We ran PBE+rVV10L on WC-type NbN (P-6m2) and found that its unit cell volume is 21.71 Å³, its number of atoms in the cell is 2 and its volume per atom is 10.86 Å³.

When Hg3Ga3Te2SeI3 (P31m) is calculated with BLYP+D3, the unit cell volume (12 atoms) is 401.5 Å³.

When B2 RhHo is calculated with PET-OMat (a learned potential that was trained on PBE), at its own relaxed structure and not DFT's, the volume of the unit cell (Z = 1) is 39.66 Å³ and the volume per atom is 19.83 Å³.

We ran LDA on ScMgS2I (I-4m2) and found that its volume of the unit cell (Z = 2) is 254.9 Å³.

When ScLaSb2O6 (R3m) is calculated with PBE, the unit cell volume (hexagonal axes) is 552.6 Å³, the number of formula units Z is 3 and the volume per atom is 18.42 Å³.

We ran r2SCAN on NiCuAg4W2 (P4/nmm) and found that its unit cell volume (16 atoms) is 242.5 Å³.

When AlGaPd2Mg4 (P-6) is calculated with PBEsol, the unit cell volume is 425.8 Å³, the number of formula units Z is 3 and the volume per atom is 17.74 Å³.

When In2TeS (P3m1) is calculated with LDA, the cell volume V is 230.1 Å³ and the number of atoms in the cell is 8.

We ran PET-OMat-S (machine-learned potential) on CsRbLi2Zn2S4 (C2) and found that its unit cell volume is 470.2 Å³, its number of formula units Z is 2 and its volume per atom is 23.51 Å³.

We ran rVV10 on IrMoTaMn (F-43m) and found that its conventional cell volume is 249.4 Å³, its number of atoms in the cell is 16 and its volume per atom is 15.58 Å³.

When AgAu (R-3m) is calculated with EAM (force field), the cell volume V (hexagonal axes, Z = 3) is 100.6 Å³.

When InScO3 (Pm-3m) is calculated with MACE-MPA-0 (machine-learned potential), the volume of the unit cell (5 atoms) is 68.61 Å³ and the volume per atom is 13.72 Å³.

We ran EAM (force field) on fcc Ta and found that its unit cell volume is 70.97 Å³ and its number of atoms in the cell is 4.

When cubic TiO2 (Fm-3m) is calculated with PW91, the conventional cell volume is 112.8 Å³ and the number of atoms in the cell is 12.

We ran PBE on In3AlP4 (Amm2) and found that its unit-cell volume is 398.8 Å³, its number of atoms in the cell is 16 and its volume per atom is 24.93 Å³.

We ran r2SCAN on RbBrF2 (R-3m) and found that its unit cell volume (hexagonal axes, 12 atoms) is 323.1 Å³.

We ran HSE06 on AgBiSF2 (Cmcm) and found that its cell volume (Z = 4) is 405.8 Å³ and its volume per atom is 20.29 Å³.

When Ni2PdP (Cmcm) is calculated with r²SCAN+rVV10, the cell volume V is 187.3 Å³ and the number of atoms in the cell is 16.

We ran HSE06 on Ga2InBAs3P (Cm) and found that its cell volume (Z = 2) is 336.4 Å³ and its volume per atom is 21.02 Å³.

We ran r2SCAN on Gd2Ce8O19 (P-4m2) and found that its unit cell volume is 402.8 Å³ and its number of atoms in the cell is 29.

We ran PBE on hcp Ru (P63/mmc) and found that its cell volume V (2 atoms) is 27.45 Å³.

We ran r2SCAN on CoNbGe (P63mc) and found that its cell volume is 87.05 Å³ and its number of atoms in the cell is 6.

We ran r2SCAN on ScIr2AgB2 (Cmmm) and found that its cell volume V (Z = 2) is 164.6 Å³.

When Pd2PtCo (I-4m2) is calculated with HSE06, the volume of the unit cell (Z = 2) is 117.7 Å³.